Simulation summary

wurtzite beryllium selenide (P6_3mc) by PBE+D3 -> volume of the unit cell (4 atoms) 68.72 Å³
zinc-blende GaP (F-43m) by RPBE+D3 -> volume of the unit cell 164.8 Å³, number of formula units Z 4
KFe2As2 (I4/mmm) by PET-OMat-S (machine-learned potential) -> volume of the unit cell 199.6 Å³, number of formula units Z 2
BaPH (P2_1/m) by r²SCAN+rVV10 -> volume of the unit cell (6 atoms) 146.9 Å³, volume per atom 24.49 Å³
Li5GdBi3 (R-3m) by PBE -> volume of the unit cell (hexagonal axes) 1285 Å³, number of atoms in the cell 54
Cu16Cd7GeSi8Se24S8 (Cm) by r²SCANh -> volume of the unit cell 2752 Å³, number of atoms in the cell 128
wurtzite ZnS (P63mc) by optB88-vdW -> volume of the unit cell (Z = 2) 81.98 Å³
Mg2LaAs2 (P-3m1) by HSE06 -> volume of the unit cell 120.0 Å³, number of atoms in the cell 5
Ba (barium) (P6_3/mmc) by PBE -> volume of the unit cell (4 atoms) 265.5 Å³
RbAg4Cu3F12 (Im-3) by r2SCAN -> volume of the unit cell 583.6 Å³, number of atoms in the cell 40
TaNi6Tl (P4/mmm) by BEEF-vdW -> volume of the unit cell 105.4 Å³, number of atoms in the cell 8
hexagonal Mg2Ni by MACE-MPA-0 (machine-learned potential) -> volume of the unit cell 311.7 Å³, number of atoms in the cell 18
ScZr2Ti3CuTe2 (Amm2) by r²SCAN+rVV10 -> volume of the unit cell 347.8 Å³, number of formula units Z 2
ZrTi2O (Imma) by SevenNet-l3i5 (machine-learned potential) (remark: doubtful: the cells may differ in a second way, such as a distortion that only some of them made, so their differences needn't come from the stated change) -> volume of the unit cell (16 atoms) 248.0 Å³
Na3AsS4 (sodium thioarsenate) (P-42_1c) by r2SCAN -> volume of the unit cell 352.5 Å³, number of atoms in the cell 16
Ge2C3 (C2/m) by GFN1-xTB (tight binding) -> volume of the unit cell (Z = 4) 226.4 Å³
Pd2ZnSi2 (C2/m) by r2SCAN -> volume of the unit cell (Z = 2) 159.9 Å³, volume per atom 15.99 Å³
SnSi2O6 (C222) by PBE -> volume of the unit cell 298.0 Å³, number of formula units Z 2
rock salt magnesium sulfide by r2SCAN -> volume of the unit cell (8 atoms) 140.0 Å³, volume per atom 17.50 Å³
Ga2NP (P3m1) by PBEsol -> volume of the unit cell (4 atoms) 62.07 Å³, volume per atom 15.52 Å³
Mn2Ti6N9 (P-31m) by r2SCAN -> volume of the unit cell 173.9 Å³, number of atoms in the cell 17
YZr2N3 (I4/mmm) by PBEsol -> volume of the unit cell 150.1 Å³, number of atoms in the cell 12
RbNa2OCl (P4/mbm) by LDA -> volume of the unit cell 211.8 Å³, number of atoms in the cell 10
CuHfNS (R-3m) by PBEsol -> volume of the unit cell (hexagonal axes, 24 atoms) 328.7 Å³